DFT results

## tetragonal Pd₂Ni (space group I4/mmm), +1% uniaxial strain along [001]
r²SCAN results
⟨ε_⊥⟩: -0.409 %

## hexagonal silica (SiO₂) (space group P6₃22), -1.6% uniaxial strain along [0001]
HSE06 results
⟨ε_⊥⟩: 0.560 %

## wurtzite beryllium oxide, +2% uniaxial strain along [1-100]
r²SCAN results
⟨ε_⊥⟩: -0.362 %

## hexagonal delafossite ScCuO₂, -2% uniaxial strain along [0001]
r²SCAN results
⟨ε_⊥⟩: 0.754 %